Ag2Mn2AlS6 (C2/m) / r²SCAN / band centre from the Fermi level (filled shells, S 3p): -3.44 eV